Simulation summary

formula	symmetry	functional	result
Mg<sub>2</sub>Ga<sub>6</sub>N	No. 225	DFT (r2SCAN)	unit cell volume 633.4 Å³; number of atoms in the cell 36
NiSn3	P63/m	DFT (r2SCAN)	cell volume V (Z = 2) 174.4 Å³; volume per atom 21.80 Å³